Calculated properties

1. calcium ferrite-type MgAl₂O₄ (space group No. 62), O monovacancy, on the 4c site with fractional coordinates (0.09, 0.25, 0.57): r2SCAN with HSE06 band edges (remark: further charges may be stable) spectral width of the emission at T = 300 K (h⁺ capture, initial q = +1) 0.91 eV
2. Bi₃TaO₇ (space group No. 20), neutral Ta monovacancy, 44 atoms per supercell, pure elements as reference: AM05 (remark: doubtful: it includes the strain energy of another functional's geometry) formation energy 13.2 eV
3. BaCa₂MgTe₄ (space group No. 63): r2SCAN+rVV10 mean atomic volume 34 Å³/atom
4. LaErTe₃ (space group No. 63): r2SCAN+rVV10 ΔHf -1.8 eV/atom